First-principles data

According to r²SCAN+D4, (C4H8O2)(Br2)2 [No. 12] has a density of 2.08 g/cm^3 and a formation energy ΔEcp relative to the most competing phases of 273 meV atom⁻¹. According to r2SCAN, CuGeNbTi5 [No. 25] has an average volume per atom of 15.8 Å^3/atom. According to r²SCAN+rVV10, Bi2CuI3O2 [No. 11] has a calculated electronic band gap of 0.00 eV. At the EAM (force field) level, body-centered cubic Na (-0.5% biaxial strain in the (110) plane) shows a ΔE vs. the undeformed cell of 0.091 meV atom⁻¹ and an average in-plane stress (σxx + σyy)/2 (tensile > 0) of -0.074 GPa. At the r²SCAN+rVV10 level, AsNSr3 [No. 62] shows a density of 4.49 g/cm^3, a formation energy ΔEcp relative to the most competing phases of -95 meV atom⁻¹ and a crystal binding energy relative to isolated atoms of 3.88 eV atom⁻¹. At the r2SCAN level, CsNaO6Ta2 [No. 225] shows a net spin moment of 0.00 μB/atom. According to r²SCAN+rVV10, Br3GeTl [No. 160] has a density of 5.09 g/cm^3, a formation energy ΔEcp relative to the most competing phases of 46 meV atom⁻¹ and a crystal binding energy relative to isolated atoms of 2.88 eV atom⁻¹. At the r²SCAN+rVV10, calibrated level, O4PtSiSn3 [No. 160] shows a ¹¹⁹Sn isomer shift of 2.23 mm/s. At the PBEsol level, CsAu [Pm-3m] (-1.2% biaxial strain in the (110) plane) shows a K0 of 17 GPa. According to r2SCAN, Li8O6Sn [No. 148] has an electronic dielectric constant of 3.06. At the revTPSS level, α-GeTe [R3m] shows a calculated Eg^dir of 0.663 eV. At the SevenNet-l3i5+D3(BJ) (machine-learned potential) level, tetragonal O3PbTi [No. 99] (-1% biaxial strain in the (001) plane) shows a ΔE vs. the undeformed cell of 0.663 meV atom⁻¹ and an average in-plane stress (σxx + σyy)/2 (tensile > 0) of -0.619 GPa. At the HSE06+D3 level, H4K5NO6 [No. 1] shows a heat of formation of -1.31 eV atom⁻¹. At the r²SCAN+U level, InLiMo3O8 [No. 156] shows a ⁷Li QCC of 0.154 MHz. According to GLLB-SC, LiNaNbO6Ta [No. 5] (remark: doubtful) has a mh* (harmonic average over directions) of 3.217 m0. According to r2SCAN, BiCsLi2 [No. 166] has a net spin moment of 0.00 μB/atom. According to vdW-DF-cx, As2S5Zr [No. 5] (no spin) has an average volume per atom of 22.3 Å^3/atom. At the an optimally tuned hybrid (PBE-based) level, Br3Cs2Rb [No. 123] shows an optimally tuned αSR of 50.3 % and a spatial spread of the Wannier orbital on which the hybrid functional is tuned of 2.05 Å². At the r²SCAN+rVV10 level, cubic H2La shows an ωp (maximum over directions) of 4.01 eV and a range of the plasma energy ħω_p over all directions (highest minus lowest) of 0.00 eV. According to PW91, ordered Mg0.5Zn0.5O [No. 123] (+2.4% biaxial strain in the (001) plane, other dimensions held) has a mh* (harmonic average over directions) of 0.784 m0, a ΔE vs. the undeformed cell of 11.24 meV atom⁻¹ and an average in-plane stress (σxx + σyy)/2 (tensile > 0) of 7.451 GPa. At the r²SCAN+rVV10 level, KSbZn [No. 194] shows a K0 of 30 GPa. At the PET-OMat-S (machine-learned potential) level, CoTi2 [No. 225] shows a frequency of the lowest Γ-point optical mode (negative values denote imaginary frequencies) of 233.2 cm-1. At the r²SCAN+rVV10 level, HgMg2Te3 [No. 119] shows an average volume per atom of 33.8 Å^3/atom. According to r²SCAN+rVV10, Mn2PbAs2 [P-3m1] has a net spin moment of 0.00 μB/atom.